Calculated properties

- ordered Ga0.5Al0.5Sb (P-4m2): r2SCAN band edge's slope at 300 K (valence edge at a fixed lattice) 0.15 meV/K, band edge's zero point shift (valence edge at a fixed lattice) 18 meV, band edge's shift at 300 K (valence edge at a fixed lattice) 51 meV